Compound	Symmetry	Method	Quadrupole coupling size (Bi) [MHz]	Highest NQR line (Bi) [MHz]	Field gradient Vzz (As) [×10²¹ V/m²]	Field gradient's asymmetry (As)	Quadrupole coupling size (As) [MHz]	Highest NQR line (As) [MHz]
As1 Bi1 Ca2 In1	P2<sub>1</sub>/m	r2SCAN+rVV10	735	120	12.7	0.34	95.5	48.7